Calculated properties

crystal  symmetry  method  result
Sc3MgGa12  P4/mmm  r2SCAN  principal component of the electric field gradient at the magnesium site 0.33 ×10²¹ V/m²; asymmetry parameter of the electric field gradient at Mg 0.00; abs(CQ) for Mg 1.58 MHz; highest-frequency Mg NQR line 0.474 MHz
NiPd6Pt  P4/mmm  r2SCAN  principal component of the electric field gradient at the nickel site 3.05 ×10²¹ V/m²; asymmetry parameter of the electric field gradient at Ni 0.00; abs(CQ) for Ni 11.9 MHz; highest-frequency Ni NQR line 5.97 MHz
In6LaMg  No. 123  r2SCAN  principal component of the electric field gradient at the lanthanum site -0.91 ×10²¹ V/m²; asymmetry parameter of the electric field gradient at La 0.00; abs(CQ) for La 4.52 MHz; highest-frequency La NQR line 0.969 MHz; principal component of the electric field gradient at the magnesium site -0.70 ×10²¹ V/m²; asymmetry parameter of the electric field gradient at Mg 0.00
ordered NaLiSe0.5S0.5  No. 99  r2SCAN  principal component of the electric field gradient at the lithium site 0.036 ×10²¹ V/m²; asymmetry parameter of the electric field gradient at Li 0.73; abs(CQ) for Li 0.035 MHz; highest-frequency Li NQR line 0.019 MHz; principal component of the electric field gradient at the selenium site 3.85 ×10²¹ V/m²; asymmetry parameter of the electric field gradient at Se 0.00
S2Sc6SeTe3  No. 12  r2SCAN  principal component of the electric field gradient at the selenium site -3.83 ×10²¹ V/m²; asymmetry parameter of the electric field gradient at Se 0.08; principal component of the electric field gradient at the sulfur site -1.14 ×10²¹ V/m²; asymmetry parameter of the electric field gradient at S 0.07; abs(CQ) for S 1.92 MHz; highest-frequency S NQR line 0.959 MHz
La2O9Ti3  No. 176  r2SCAN  principal component of the electric field gradient at the lanthanum site 6.85 ×10²¹ V/m²; asymmetry parameter of the electric field gradient at La 0.00; abs(CQ) for La 34.1 MHz; highest-frequency La NQR line 7.31 MHz; principal component of the electric field gradient at the titanium site 6.06 ×10²¹ V/m²; asymmetry parameter of the electric field gradient at Ti 0.04
CCoF5O3Sr2  No. 14  r²SCAN+U  principal component of the electric field gradient at the cobalt site -1.86 ×10²¹ V/m²; asymmetry parameter of the electric field gradient at Co 0.27; abs(CQ) for Co 18.9 MHz; highest-frequency Co NQR line 4.01 MHz; principal component of the electric field gradient at the carbon site 2.94 ×10²¹ V/m²; asymmetry parameter of the electric field gradient at C 0.15
Rb3MoBr6  P21/c  r²SCAN+U+rVV10  principal component of the electric field gradient at the molybdenum site 1.00 ×10²¹ V/m²; asymmetry parameter of the electric field gradient at Mo 0.37; abs(CQ) for Mo 0.531 MHz; highest-frequency Mo NQR line 0.155 MHz
Rb3LiZn2F8  P-3m1  r2SCAN  principal component of the electric field gradient at the lithium site -0.063 ×10²¹ V/m²; asymmetry parameter of the electric field gradient at Li 0.00; abs(CQ) for Li 0.061 MHz; highest-frequency Li NQR line 0.031 MHz; principal component of the electric field gradient at the zinc site -4.00 ×10²¹ V/m²; asymmetry parameter of the electric field gradient at Zn 0.00
Br6Ca2Hg  No. 12  r²SCAN+rVV10  principal component of the electric field gradient at the calcium site 0.57 ×10²¹ V/m²; asymmetry parameter of the electric field gradient at Ca 0.18; abs(CQ) for Ca 0.560 MHz; highest-frequency Ca NQR line 0.120 MHz
CuGa5Rh4  No. 123  r2SCAN  principal component of the electric field gradient at the copper site -1.07 ×10²¹ V/m²; asymmetry parameter of the electric field gradient at Cu 0.00; abs(CQ) for Cu 5.68 MHz; highest-frequency Cu NQR line 2.84 MHz
O6SrTa2  No. 162  r2SCAN  principal component of the electric field gradient at the strontium site -1.50 ×10²¹ V/m²; asymmetry parameter of the electric field gradient at Sr 0.00; abs(CQ) for Sr 11.1 MHz; highest-frequency Sr NQR line 1.85 MHz; principal component of the electric field gradient at the tantalum site 3.20 ×10²¹ V/m²; asymmetry parameter of the electric field gradient at Ta 0.00
Sr2LaCu9  R-3m  r2SCAN  principal component of the electric field gradient at the strontium site -2.16 ×10²¹ V/m²; asymmetry parameter of the electric field gradient at Sr 0.00; abs(CQ) for Sr 15.9 MHz; highest-frequency Sr NQR line 2.66 MHz; principal component of the electric field gradient at the lanthanum site 14.7 ×10²¹ V/m²; asymmetry parameter of the electric field gradient at La 0.00
O7Tl3W  No. 63  r2SCAN  principal component of the electric field gradient at the tungsten site -4.15 ×10²¹ V/m²; asymmetry parameter of the electric field gradient at W 0.99
AgCaSn3  No. 8  r2SCAN  principal component of the electric field gradient at the calcium site 1.29 ×10²¹ V/m²; asymmetry parameter of the electric field gradient at Ca 0.28; abs(CQ) for Ca 1.27 MHz; highest-frequency Ca NQR line 0.270 MHz; principal component of the electric field gradient at the silver site -4.88 ×10²¹ V/m²; asymmetry parameter of the electric field gradient at Ag 0.81
C6H7CdI2NO  P-1  r²SCAN+rVV10  principal component of the electric field gradient at the nitrogen site 5.53 ×10²¹ V/m²; asymmetry parameter of the electric field gradient at N 0.45; abs(CQ) for N 2.74 MHz; highest-frequency N NQR line 2.36 MHz; principal component of the electric field gradient at the cadmium site -4.88 ×10²¹ V/m²; asymmetry parameter of the electric field gradient at Cd 0.26